First-principles data

crystal, symmetry, system, theory, remark, result
ordered Ga0.5Al1.5O3, #148, substitutional magnesium on the gallium site, hybrid DFT (HSE06), further charges may be stable, (0/-) level relative to the valence band maximum 0.77 eV; (0/-) level's depth below the conduction band minimum 6.12 eV
ZnAlON, #160, -, evGW0, -, computed E_gap 4.61 eV
CsHIF7 (010) surface, #2, 15.5 Å thick film, r2SCAN+SOC, doubtful: it includes the strain energy of another functional's geometry, surface energy 0.17 J m⁻²
Rb2NbCl6, #139, -, r2SCAN+rVV10, -, electron effective mass m* 2.00 m_e
Pt2RhGe, #69, -, DFT (r2SCAN), -, principal EFG component Vzz at the Rh site -3.70 ×10²¹ V/m²; principal EFG component Vzz at the Ge site -8.15 ×10²¹ V/m²; germanium electric field gradient (EFG) asymmetry parameter 0.37; magnitude of the Ge quadrupole coupling constant 38.6 MHz; frequency of the uppermost Ge NQR line 6.36 MHz
LiGeCl3, R3m, -, r2SCAN+rVV10, -, ΔEf -1.40 eV per atom
ordered YTe0.5S0.5 (11-20) surface, #160, 7.9 Å thick film, r2SCAN+rVV10, -, computed E_gap 0.00 eV
NiAl(110) (Pm-3m)/Pd2Si(10-10) (P-62m) stack, -, -, r2SCAN+rVV10, -, W_sep 3.08 J m⁻²; smallest cross-interface atomic separation 2.31 Å; work function of the film minus that of the substrate 0.14 eV
FeN, #139, -, r2SCAN+SOC, -, density of electronic states g(E) within roughly 0.4 eV on either side of the Fermi level 0.822 states/eV per atom; largest local spin magnetic moment μ_spin 2.793 μB; largest magnitude of the atomic orbital moment μL 0.043 μB
Sc5Si3(0001) (P63/mcm)/Ti5Si4(100) (P41212) stack, -, -, r2SCAN+rVV10, -, W_sep 2.94 J m⁻²; smallest cross-interface atomic separation 2.45 Å; work function of the film minus that of the substrate -1.31 eV
Co4Rh, #87, -1% biaxial strain parallel to (001), WC, -, density of electronic states g(E) within roughly 0.2 eV on either side of the Fermi level 1.261 states/eV per atom; degree of spin polarisation around EF -60.31 %; largest local spin magnetic moment μ_spin 1.784 μB
Pd8Al2Ge, #12, -, DFT (r2SCAN), -, N_4d(EF) of Pd in states/(eV·Pd atom) 0.27; N_3p(EF) of Al in states/(eV·Al atom) 0.38; N_4s(EF) of Ge in states/(eV·Ge atom) 0.073; N_4p(EF) of Ge in states/(eV·Ge atom) 0.53
β-Bi2Ti4O11, -, -0.5% [010] uniaxial strain, DFT (r2SCAN), without LO-TO splitting, highest phonon wavenumber at q = 0 (without LO–TO splitting) 898 cm⁻¹
ZnGaON (010) surface, #29, "outermost layer ZnO, subsurface GaN", DFT (r2SCAN), -, "computed Eg,surf 1.62 eV"
MgZrTe2, P63/mmc, -, DFT-PBEsol, -, VRH shear modulus G 35.94 GPa; Hill Young's modulus EH 91.97 GPa; C11 102.5 GPa; C12 43.80 GPa; C13 54.89 GPa
"interface of GaAs0.125P0.4375Sb0.4375 with GaSb0.25P0.75, coherently strained to (001)-oriented Al0.3125Ga0.6875As", -, -, HSE06 with spin–orbit coupling, -, valence band lineup (first layer measured from the second layer) 0.291 eV; computed bandgap of the first layer 1.287 eV; computed bandgap of the second layer 1.458 eV
As-terminated ErAs(001)/GaAs(001) heterointerface with Zn substituted for Ga, -, 0.78×10¹⁴ cm⁻², DFT (r2SCAN), the Fermi level reaches a band edge; an idealized interface; this method failed its lab check on Si and Ge, change in electron barrier height upon doping 0.01 eV
Sr2ScGaO5, Ima2, -, GW (G0W0@r2SCAN), -, computed Eg^dir 5.16 eV; Z(VBM) 0.77; quasiparticle weight at the conduction band minimum 0.84; computed band gap with SOC 5.15 eV; computed smallest direct gap including spin–orbit coupling (SOC) 5.16 eV
Y2S3, #62, "hydrogen at an interstitial site, at the chemical potential limit most favorable to the defect", r2SCAN with HSE06 band edges, -, defect formation energy at mid-gap 0.77 eV
CsScMnCl6, #149, -, hybrid DFT (HSE06), -, lowest zone-centre optic mode frequency (negative when imaginary) 44.08 cm⁻¹
Y2Ti3O7S2, #36, -, DFT (r2SCAN), -, average volume per atom 14.8 Å³/atom
BP4S3Br3, #11, -, r2SCAN+rVV10, -, elastic modulus c46 -1.7 GPa
Pnnm FeSe2(101) on P21/c As2Se3(010), -, -, r2SCAN+rVV10, -, W_sep 0.379 J m⁻²; smallest cross-interface atomic separation 2.77 Å; interface dipole potential step ΔV 0.134 eV
CaRu2O6 (10-11) surface, #162, "outermost layer O, subsurface O and Ru", DFT (r2SCAN), -, occupied surface-state level above the bulk VBM 0.36 eV; isotropic part of the surface stress tensor (positive for tension) 0.7 N/m
PtAl2/In2AsP(001) stack, -, -, r2SCAN with HSE06 band edges, this method failed its lab check, electron barrier height 0.09 eV; hole barrier height 0.66 eV
ThNF, #166, +1.5% biaxial strain parallel to (0001), hybrid DFT (HSE06), without LO-TO splitting, highest phonon wavenumber at q = 0 (without LO–TO splitting) 584 cm⁻¹
TlBiTe2, #166, -, r2SCAN with spin–orbit coupling, "The undoped crystal's own electrons and holes change the coefficient by 10 μV/K or more up to 10¹⁹ per cm³ at 300 K, up to 10¹⁹ at 600 K and up to 10²⁰ at 900 K, and the second set's often at heavier doping and lower temperature too. Those values, of which some even have their sign reversed, hang on the gap, and on giving electrons and holes the same relaxation time. r2SCAN usually makes a gap too narrow. HSE06 gives these bands a gap of 0.05 eV", "undoped electrical conductivity over relaxation time along the a axis at room temperature 0.76 ×10¹⁸ per Ω m s; undoped electrical conductivity over relaxation time along the a axis at 600 K 3.8 ×10¹⁸ per Ω m s; undoped electrical conductivity over relaxation time along the a axis at 900 K 9.0 ×10¹⁸ per Ω m s; σc/τ (undoped, 300 K) 0.50 ×10¹⁸ per Ω m s; σc/τ (undoped, 600 K) 2.7 ×10¹⁸ per Ω m s; σc/τ (undoped, 900 K) 6.4 ×10¹⁸ per Ω m s"
TiHSeCl, #160, -, r2SCAN+rVV10, -, principal EFG component Vzz at the Ti site 0.73 ×10²¹ V/m²; titanium electric field gradient (EFG) asymmetry parameter 0.00; magnitude of the Ti quadrupole coupling constant 4.35 MHz; frequency of the uppermost Ti NQR line 0.932 MHz; principal EFG component Vzz at the H site -0.67 ×10²¹ V/m²; hydrogen electric field gradient (EFG) asymmetry parameter 0.00
Tl3InP2Sb2, C2, on the lattice of Tl3InP2Bi2, DFT (r2SCAN), -, lowest zone-centre optic mode frequency (negative when imaginary) 32.12 cm⁻¹
HfTaIn4, #123, -, BEEF-vdW, -, density of electronic states g(E) within roughly 0.4 eV on either side of the Fermi level 0.531 states/eV per atom; highest Gamma-point phonon wavenumber of the calculated cell 163.6 cm⁻¹
Sn(PF6)F, #1, "fluorine vacancy, Wyckoff site 1a, x = 0.54, y = 0.92, z = 0.87", DD-RSH-CAM, further charges may be stable, (+/-) level relative to the valence band maximum 5.33 eV; (+/-) level's depth below the conduction band minimum 3.07 eV
C14H24Cu2O18, P-1, -, r2SCAN+rVV10 shifted to the HSE06 gap, -, direct absorption edge (α = 1 μm⁻¹) 3.61 eV; computed absorption onset energy minus bandgap 0.11 eV; direct absorption edge (α = 10 μm⁻¹) 4.57 eV; 589 nm absorption coefficient due to k-conserving transitions 0.00 per μm; photovoltaic efficiency limit of a 0.5 μm film from direct optical transitions 0.5 %